| crystal | space group | case | theory | remark | result | expt. |
|---|---|---|---|---|---|---|
| HgGeS | Pmmn, orthorhombic | (011) surface | r2SCAN+rVV10 | - | work function 4.40 eV | - |
| Ac2(CN2)S2 | C2/m | at 300 K | r2SCAN meta-GGA | - | frequency below which heat is carried (50%) 46 cm-1; frequency below which heat is carried (90%) 97 cm-1 | - |
| PbSi$_7$C$_2$Ge$_6$ | Imm2, orthorhombic | under uniaxial strain of +1.6% in the [001] direction | DFT (PBEsol) | without LO-TO splitting | highest zone-center phonon frequency 619 cm-1 | - |
| YCo$_2$Al$_5$ | Immm, orthorhombic | - | r2SCAN meta-GGA | - | resistivity times mean free path along worst axis 18.0 ×10⁻¹⁶ Ω m² | - |
| NbAu$_3$Zn$_2$ | P4/mmm, tetragonal | - | r2SCAN meta-GGA | - | volume 16.2 Å³/atom | - |
| MgMn$_2$O$_4$ | Imma, orthorhombic | evaluated at temperature T = 300 K | r2SCAN+U | - | cubic forces at classical thermal displacements percent of harmonic 15; four phonon percent of heat carrying phonons scattering 3; tunnelling percent of conductivity 2 | - |
| Ag$_2$MgSiS$_4$ | I-42m, tetragonal | - | r2SCAN+rVV10 | - | net magnetic moment 0.00 μB/atom | - |
| Ag$_2$ZnSn | P4/mmm, tetragonal | - | r2SCAN+rVV10 | - | net magnetic moment 0.00 μB/atom | - |
| rock-salt LiCl | - | - | BEEF-vdW | - | calculated band gap 6.50 eV | band gap = 9.4 eV (NaCl structure) |
| C16H17BrClNO2 | P-1 | - | HSE06 hybrid DFT | - | calculated least direct gap 5.31 eV; calculated band gap with spin-orbit coupling 5.27 eV | - |
| Nd4O4Se3 | Amm2 | - | r2SCAN meta-GGA | - | elastic constant (C44) 48.6 GPa; elastic constant (C55) 8.9 GPa; elastic constant (C66) 51.8 GPa | - |
| CdZn$_4$Se$_4$S | Imm2, orthorhombic | - | r2SCAN + SOC | - | undoped Seebeck coefficient (900 K) -659 μV/K | - |